CaBiGaB2O7 (Cmm2), electrons in the conduction band / r2SCAN + spin-orbit coupling / (S²σ/τ)_max at room temperature 5.6 ×10¹⁰ W/(m K² s) / (S²σ/τ)_max at T = 600 K 8.9 ×10¹⁰ W/(m K² s) / (S²σ/τ)_max at T = 900 K 8.6 ×10¹⁰ W/(m K² s)
HfSeTe (Pm) / MS-B86bl / calculated band gap Eg 0.0 eV
Fr5CuO2Te (P4/mmm), -1% isotropic strain within the (110) plane / HISS / calculated min. direct gap 1.963 eV
Zr3PtAl3Si2 (P-62m) / r2SCAN meta-GGA / silicon 3p occupation number per atom 3.0 / mean energy of the filled silicon 3p states measured from the Fermi level -3.66 eV
C6H12FeN8O8 (P-1) / r2SCAN+rVV10 / E_hull 387 meV per atom / cohesive energy of the solid 4.37 eV per atom / crystal density 1.93 g/cm³
ZnTiN2 (P3m1) / HSE06 hybrid DFT / volume 11 Å3/atom
Ca2TiTaO6 (C2/m) / r2SCAN+U / enthalpy of formation -3.4 eV per atom
K2NaBAs2 (C2/m) / r2SCAN+rVV10 / E_hull 29 meV per atom / cohesive energy of the solid 3.04 eV per atom / crystal density 2.54 g/cm³
MgSb2O6(100) (P42/mnm)/BaZrO3(100) (Pm-3m) / r2SCAN+rVV10 with HSE06 band edges / valence band step from BaZrO3 to MgSb2O6 -1.12 eV / conduction band step from BaZrO3 to MgSb2O6 -2.52 eV
Er2GaTe (C2/m), temperature: 300 / Boltzmann equation in r2SCAN / average phonon broadening relative to mode frequency at room temperature from the BTE with the r2SCAN functional 2.87 % / fraction of the phonon thermal conductivity carried by interband tunneling at room temperature (r2SCAN BTE) 8.83 %
Y2Rh5ZnGa2 (P4/mbm) / r2SCAN meta-GGA / optical dielectric constant (real part, 633 nm) -4.3 / Im(ε) at 633 nm 20
CaLaSe2 (I41/amd) / GGA-PBEsol / volume 26 Å3/atom
InV3O8 (P1) / r2SCAN+U / maximum local magnetic moment 0.83 μ_B / net magnetization 0.16 T
calcium metastannate (Pnma), V_O center, Wyckoff position 8d at (0.2, 0.55, 0.7), chemical potential limit that minimizes the defect formation energy / r2SCAN with HSE06 band edges / ΔEf(q = +2) with the Fermi energy at the VBM -3.95 eV / ΔEf(q = +1) with the Fermi energy at the VBM -1.08 eV / ΔEf(q = 0) with the Fermi energy at the VBM 1.90 eV / ΔEf(q = -1) with the Fermi energy at the VBM 6.40 eV / ΔEf(q = -2) with the Fermi energy at the VBM 11.03 eV
La3CrSe6 (Pnnm) / r2SCAN+rVV10 / net magnetization 0.14 T
CaMg14VO16 (P4/mmm) / r2SCAN+U / enthalpy of formation -3.0 eV per atom